Calculations on Sc5SbTe4 (space group I4/m) with r²SCAN+rVV10 yield a shortest Sc–Sb bond length of 2.85 Å and a shortest Sc–Te bond length of 2.93 Å.

Calculations on IrRh (space group P4/mmm) with r2SCAN meta-GGA yield an Ir–Ir nearest-neighbor distance of 2.70 Å and a Rh–Rh nearest-neighbor distance of 2.70 Å.

With r2SCAN meta-GGA, we obtain for RuAgRbF6 (space group P312) a shortest Ru–F bond length of 1.93 Å, a shortest Ag–F bond length of 2.44 Å and a shortest Rb–F bond length of 2.82 Å.

With r2SCAN meta-GGA, we obtain for EuIrSi3 (space group I4mm) a shortest Ir–Si bond length of 2.36 Å and a shortest Eu–Si bond length of 3.11 Å.

Calculations on PtNaKF6 (space group P312) with r2SCAN meta-GGA yield a shortest Pt–F bond length of 1.95 Å, a shortest Na–F bond length of 2.29 Å and a shortest K–F bond length of 2.65 Å.

Calculations on chromium nitride (space group P63/mmc) with r2SCAN meta-GGA yield a shortest Cr–N bond length of 2.06 Å.

Calculations on TaZnBa2O6 (space group Fm-3m) with r2SCAN meta-GGA yield a shortest Ta–O bond length of 1.99 Å, a shortest Zn–O bond length of 2.10 Å and a shortest Ba–O bond length of 2.89 Å.

With r2SCAN meta-GGA, we obtain for Sc6Cu5Al (space group Cmmm) a shortest Sc–Cu bond length of 2.74 Å and a shortest Sc–Al bond length of 2.87 Å.

Calculations on Al2PuCmO6 (space group Cm) with r²SCAN+U yield a shortest Al–O bond length of 1.89 Å, a Cm–O nearest-neighbor distance of 2.39 Å and a shortest Pu–O bond length of 2.40 Å.

Calculations on Ga5P3Se3 (space group Pmm2) with r2SCAN meta-GGA yield a shortest Ga–Se bond length of 2.34 Å and a shortest Ga–P bond length of 2.35 Å.

Calculations on CeCs2I4Br2 (space group C2/m) with r²SCAN+rVV10 yield a shortest Ce–Br bond length of 2.76 Å, a shortest Ce–I bond length of 3.02 Å and a shortest Cs–Br bond length of 3.71 Å.

Calculations on CrH2C4PO4 (space group Cmce) with r²SCAN+rVV10 yield a shortest C–O bond length of 1.15 Å, a shortest H–P bond length of 1.41 Å and a shortest Cr–C bond length of 1.86 Å.

Calculations on PtCoMgSc (space group F-43m) with r2SCAN meta-GGA yield a shortest Mg–Co bond length of 2.74 Å and a shortest Sc–Pt bond length of 2.74 Å.

Calculations on In2IrNiMg4 (space group P-6m2) with r2SCAN meta-GGA yield a shortest Ir–In bond length of 2.64 Å, a shortest Ni–In bond length of 2.64 Å, a shortest Mg–Ir bond length of 2.73 Å and a shortest Mg–Ni bond length of 2.75 Å.

With r2SCAN meta-GGA, we obtain for SrIrPdAl2 (space group P4/nmm) a shortest Ir–Al bond length of 2.52 Å, a shortest Pd–Al bond length of 2.52 Å and a shortest Sr–Ir bond length of 3.32 Å.

Calculations on CdI2 (space group P3m1) with r²SCAN+rVV10 yield a shortest Cd–I bond length of 2.99 Å.

Calculations on C18H26Cl2N2 (space group P-1) with r²SCAN+rVV10 yield a shortest H–N bond length of 1.06 Å, a shortest C–H bond length of 1.08 Å, a shortest C–N bond length of 1.33 Å, a C–C nearest-neighbor distance of 1.38 Å and a shortest H–Cl bond length of 1.94 Å.

With r2SCAN meta-GGA, we obtain for MgCaBa (space group I4mm) a shortest Ca–Mg bond length of 3.44 Å and a shortest Ba–Mg bond length of 3.78 Å.

Calculations on PtRh2YB (space group P4/mmm) with r2SCAN meta-GGA yield a shortest Pt–B bond length of 2.10 Å, a shortest Rh–B bond length of 2.11 Å and a shortest Y–Rh bond length of 2.97 Å.

With r2SCAN meta-GGA, we obtain for EuAg2InS4 (space group I-42m) a shortest In–S bond length of 2.48 Å, a shortest Ag–S bond length of 2.54 Å and a shortest Eu–S bond length of 2.98 Å.

With r²SCAN+rVV10, we obtain for Ce2Rb2S5 (space group Cmce) a shortest Ce–S bond length of 2.70 Å and a shortest Rb–S bond length of 3.29 Å.

With r2SCAN meta-GGA, we obtain for Zn2Ag2Mg (space group P4/mbm) a Zn–Zn nearest-neighbor distance of 2.57 Å, a shortest Ag–Zn bond length of 2.61 Å and a shortest Mg–Zn bond length of 2.92 Å.

With r2SCAN meta-GGA, we obtain for CaCu6O8 (space group Fm-3m) a shortest Cu–O bond length of 1.90 Å and a shortest Ca–O bond length of 2.31 Å.

With r2SCAN meta-GGA, we obtain for double perovskite lanthanum magnesium titanate a shortest Ti–O bond length of 1.96 Å, a shortest Mg–O bond length of 2.07 Å and a shortest La–O bond length of 2.40 Å.